Calculated properties

r2SCAN run on CaN₆Ti₄ [Cmcm] finished: electron mass (along a) = 0.64 m_e, electron mass (along b) = 1.4 m_e, electron mass (along c) = 2.0 m_e
r2SCAN+U run on La₃MnO₆ [Cmc2₁] finished: electron mass (along c) = 9.1 m_e, electron mass (along b) = 15 m_e